Calculated properties

Zr2Pt9Au in P4/mmm by r²SCAN -> plasma energy ħω_p 4.24 eV, r.m.s. Fermi speed 4.19 ×10⁵ m/s, figure of merit ρ_0λ 12.8 ×10⁻¹⁶ Ω m², lowest Drude plasma frequency 3.32 eV, max. plasma freq. 4.63 eV, ρλ along the most favorable axis 11.1 ×10⁻¹⁶ Ω m²
PuMn2Si2 in I4/mmm by r²SCAN -> plasma energy ħω_p 1.44 eV, r.m.s. Fermi speed 1.97 ×10⁵ m/s, figure of merit ρ_0λ 53.0 ×10⁻¹⁶ Ω m², lowest Drude plasma frequency 1.36 eV, max. plasma freq. 1.59 eV, ρλ along the most favorable axis 48.3 ×10⁻¹⁶ Ω m²
Hf2ZnAl3 in P63/mmc by r²SCAN -> plasma energy ħω_p 2.90 eV, r.m.s. Fermi speed 3.40 ×10⁵ m/s, figure of merit ρ_0λ 21.9 ×10⁻¹⁶ Ω m², lowest Drude plasma frequency 2.63 eV, max. plasma freq. 3.37 eV, ρλ along the most favorable axis 18.6 ×10⁻¹⁶ Ω m²
Sc2Hf2Ag in I4/mmm by r²SCAN -> plasma energy ħω_p 3.28 eV, r.m.s. Fermi speed 3.06 ×10⁵ m/s, figure of merit ρ_0λ 15.5 ×10⁻¹⁶ Ω m², lowest Drude plasma frequency 2.72 eV, max. plasma freq. 3.53 eV, ρλ along the most favorable axis 13.8 ×10⁻¹⁶ Ω m²
MoOI2 in C2/m by r2SCAN+U+rVV10 -> plasma energy ħω_p 2.70 eV, r.m.s. Fermi speed 7.92 ×10⁵ m/s, figure of merit ρ_0λ 54.1 ×10⁻¹⁶ Ω m², lowest Drude plasma frequency 0.04 eV, max. plasma freq. 4.67 eV, ρλ along the most favorable axis 18.1 ×10⁻¹⁶ Ω m²
ZrPdAgIn in F-43m by r²SCAN -> plasma energy ħω_p 3.92 eV, r.m.s. Fermi speed 5.52 ×10⁵ m/s, figure of merit ρ_0λ 18.0 ×10⁻¹⁶ Ω m²
Y5InTe4 in I4/m by r2SCAN+rVV10 -> plasma energy ħω_p 3.49 eV, r.m.s. Fermi speed 6.18 ×10⁵ m/s, figure of merit ρ_0λ 25.6 ×10⁻¹⁶ Ω m², lowest Drude plasma frequency 3.29 eV, max. plasma freq. 3.85 eV, ρλ along the most favorable axis 21.3 ×10⁻¹⁶ Ω m²
VRu3Si in Cmcm by r²SCAN -> plasma energy ħω_p 2.93 eV, r.m.s. Fermi speed 2.87 ×10⁵ m/s, figure of merit ρ_0λ 17.6 ×10⁻¹⁶ Ω m², lowest Drude plasma frequency 1.51 eV, max. plasma freq. 3.69 eV, ρλ along the most favorable axis 11.7 ×10⁻¹⁶ Ω m²
MgZr3Zn4 in I4/mmm by r²SCAN -> plasma energy ħω_p 2.80 eV, r.m.s. Fermi speed 3.89 ×10⁵ m/s, figure of merit ρ_0λ 26.5 ×10⁻¹⁶ Ω m², lowest Drude plasma frequency 2.42 eV, max. plasma freq. 2.97 eV, ρλ along the most favorable axis 23.1 ×10⁻¹⁶ Ω m²
SnNb3S6 in P63/mcm by r²SCAN -> plasma energy ħω_p 2.24 eV, r.m.s. Fermi speed 3.77 ×10⁵ m/s, figure of merit ρ_0λ 37.8 ×10⁻¹⁶ Ω m², lowest Drude plasma frequency 0.49 eV, max. plasma freq. 2.72 eV, ρλ along the most favorable axis 25.6 ×10⁻¹⁶ Ω m²
La5Sb4S in I4/m by r2SCAN+rVV10 -> plasma energy ħω_p 2.70 eV, r.m.s. Fermi speed 6.01 ×10⁵ m/s, figure of merit ρ_0λ 41.0 ×10⁻¹⁶ Ω m², lowest Drude plasma frequency 2.63 eV, max. plasma freq. 2.82 eV, ρλ along the most favorable axis 37.6 ×10⁻¹⁶ Ω m²
BaGa in R-3m by r2SCAN+rVV10 -> plasma energy ħω_p 1.55 eV, r.m.s. Fermi speed 3.65 ×10⁵ m/s, figure of merit ρ_0λ 77.6 ×10⁻¹⁶ Ω m², lowest Drude plasma frequency 1.46 eV, max. plasma freq. 1.60 eV, ρλ along the most favorable axis 70.0 ×10⁻¹⁶ Ω m²
Y2CuGa2 in C2/m by r²SCAN -> plasma energy ħω_p 2.83 eV, r.m.s. Fermi speed 3.83 ×10⁵ m/s, figure of merit ρ_0λ 24.7 ×10⁻¹⁶ Ω m², lowest Drude plasma frequency 2.08 eV, max. plasma freq. 3.60 eV, ρλ along the most favorable axis 15.8 ×10⁻¹⁶ Ω m²
Ba2Ca3Al3Ge4 in P-62m by r²SCAN -> plasma energy ħω_p 2.34 eV, r.m.s. Fermi speed 2.88 ×10⁵ m/s, figure of merit ρ_0λ 27.9 ×10⁻¹⁶ Ω m², lowest Drude plasma frequency 1.35 eV, max. plasma freq. 3.57 eV, ρλ along the most favorable axis 12.9 ×10⁻¹⁶ Ω m²
NbNi14Cu in P4/mmm by r²SCAN -> plasma energy ħω_p 3.39 eV, r.m.s. Fermi speed 2.08 ×10⁵ m/s, figure of merit ρ_0λ 12.0 ×10⁻¹⁶ Ω m², lowest Drude plasma frequency 2.66 eV, max. plasma freq. 3.70 eV, ρλ along the most favorable axis 10.9 ×10⁻¹⁶ Ω m²
Hf2PtAl2 in P4/mbm by r²SCAN -> plasma energy ħω_p 2.46 eV, r.m.s. Fermi speed 3.56 ×10⁵ m/s, figure of merit ρ_0λ 31.5 ×10⁻¹⁶ Ω m², lowest Drude plasma frequency 2.29 eV, max. plasma freq. 2.75 eV, ρλ along the most favorable axis 27.0 ×10⁻¹⁶ Ω m²
MoFe2GaN in P4/mmm by r²SCAN -> plasma energy ħω_p 3.31 eV, r.m.s. Fermi speed 3.35 ×10⁵ m/s, figure of merit ρ_0λ 16.3 ×10⁻¹⁶ Ω m², lowest Drude plasma frequency 2.93 eV, max. plasma freq. 3.97 eV, ρλ along the most favorable axis 11.6 ×10⁻¹⁶ Ω m²
Ni5Cu6 in C2/m by r²SCAN -> plasma energy ħω_p 4.70 eV, r.m.s. Fermi speed 3.43 ×10⁵ m/s, figure of merit ρ_0λ 11.1 ×10⁻¹⁶ Ω m², lowest Drude plasma frequency 4.55 eV, max. plasma freq. 4.92 eV, ρλ along the most favorable axis 10.8 ×10⁻¹⁶ Ω m²
Sr2CuGeSi2 in Fmmm by r²SCAN -> plasma energy ħω_p 1.76 eV, r.m.s. Fermi speed 4.74 ×10⁵ m/s, figure of merit ρ_0λ 76.4 ×10⁻¹⁶ Ω m², lowest Drude plasma frequency 1.31 eV, max. plasma freq. 2.09 eV, ρλ along the most favorable axis 56.0 ×10⁻¹⁶ Ω m²
NbCuZn in P21/m by r²SCAN -> plasma energy ħω_p 5.01 eV, r.m.s. Fermi speed 5.22 ×10⁵ m/s, figure of merit ρ_0λ 10.9 ×10⁻¹⁶ Ω m², lowest Drude plasma frequency 4.15 eV, max. plasma freq. 5.40 eV, ρλ along the most favorable axis 9.15 ×10⁻¹⁶ Ω m²
LaIr3Si2 in Imma by r²SCAN -> plasma energy ħω_p 3.36 eV, r.m.s. Fermi speed 5.92 ×10⁵ m/s, figure of merit ρ_0λ 27.6 ×10⁻¹⁶ Ω m², lowest Drude plasma frequency 2.45 eV, max. plasma freq. 4.66 eV, ρλ along the most favorable axis 16.6 ×10⁻¹⁶ Ω m²
Ca3Pd7In2 in R-3m by r²SCAN -> plasma energy ħω_p 3.38 eV, r.m.s. Fermi speed 4.67 ×10⁵ m/s, figure of merit ρ_0λ 21.2 ×10⁻¹⁶ Ω m², lowest Drude plasma frequency 2.99 eV, max. plasma freq. 4.05 eV, ρλ along the most favorable axis 15.6 ×10⁻¹⁶ Ω m²
Hf2Pd2Ga3 in C2/m by r²SCAN -> plasma energy ħω_p 3.45 eV, r.m.s. Fermi speed 4.83 ×10⁵ m/s, figure of merit ρ_0λ 21.2 ×10⁻¹⁶ Ω m², lowest Drude plasma frequency 2.67 eV, max. plasma freq. 4.01 eV, ρλ along the most favorable axis 15.8 ×10⁻¹⁶ Ω m²
TiPtCu2 in P21/m by r²SCAN -> plasma energy ħω_p 3.60 eV, r.m.s. Fermi speed 3.16 ×10⁵ m/s, figure of merit ρ_0λ 14.2 ×10⁻¹⁶ Ω m², lowest Drude plasma frequency 3.34 eV, max. plasma freq. 3.82 eV, ρλ along the most favorable axis 13.1 ×10⁻¹⁶ Ω m²
Mg3Zn6Ga5 in Pmmn by r²SCAN -> plasma energy ħω_p 4.89 eV, r.m.s. Fermi speed 8.65 ×10⁵ m/s, figure of merit ρ_0λ 19.1 ×10⁻¹⁶ Ω m², lowest Drude plasma frequency 4.22 eV, max. plasma freq. 5.98 eV, ρλ along the most favorable axis 13.6 ×10⁻¹⁶ Ω m²
Ba5Ag2Au5 in C2/m by r²SCAN -> plasma energy ħω_p 2.30 eV, r.m.s. Fermi speed 3.68 ×10⁵ m/s, figure of merit ρ_0λ 37.4 ×10⁻¹⁶ Ω m², lowest Drude plasma frequency 1.85 eV, max. plasma freq. 2.70 eV, ρλ along the most favorable axis 30.0 ×10⁻¹⁶ Ω m²
Ag2Zn5 in C2/m by r²SCAN -> plasma energy ħω_p 8.12 eV, r.m.s. Fermi speed 13.9 ×10⁵ m/s, figure of merit ρ_0λ 10.8 ×10⁻¹⁶ Ω m², lowest Drude plasma frequency 6.99 eV, max. plasma freq. 8.69 eV, ρλ along the most favorable axis 9.55 ×10⁻¹⁶ Ω m²
Y2GaSe in Cmcm by r²SCAN -> plasma energy ħω_p 3.09 eV, r.m.s. Fermi speed 4.75 ×10⁵ m/s, figure of merit ρ_0λ 25.6 ×10⁻¹⁶ Ω m², lowest Drude plasma frequency 2.39 eV, max. plasma freq. 3.90 eV, ρλ along the most favorable axis 16.6 ×10⁻¹⁶ Ω m²
Au3In in P63/mmc by r²SCAN -> plasma energy ħω_p 8.48 eV, r.m.s. Fermi speed 12.9 ×10⁵ m/s, figure of merit ρ_0λ 9.11 ×10⁻¹⁶ Ω m², lowest Drude plasma frequency 8.21 eV, max. plasma freq. 9.00 eV, ρλ along the most favorable axis 8.30 ×10⁻¹⁶ Ω m²
tetragonal Ni12P5 by r²SCAN -> plasma energy ħω_p 3.09 eV, r.m.s. Fermi speed 2.66 ×10⁵ m/s, figure of merit ρ_0λ 15.4 ×10⁻¹⁶ Ω m², lowest Drude plasma frequency 2.86 eV, max. plasma freq. 3.49 eV, ρλ along the most favorable axis 11.3 ×10⁻¹⁶ Ω m²
Mn2FeGa in Fm-3m by r²SCAN -> plasma energy ħω_p 2.84 eV, r.m.s. Fermi speed 2.74 ×10⁵ m/s, figure of merit ρ_0λ 18.0 ×10⁻¹⁶ Ω m²
ScMgIn in P63/mmc by r²SCAN -> plasma energy ħω_p 3.03 eV, r.m.s. Fermi speed 6.38 ×10⁵ m/s, figure of merit ρ_0λ 35.9 ×10⁻¹⁶ Ω m², lowest Drude plasma frequency 2.73 eV, max. plasma freq. 3.57 eV, ρλ along the most favorable axis 26.8 ×10⁻¹⁶ Ω m²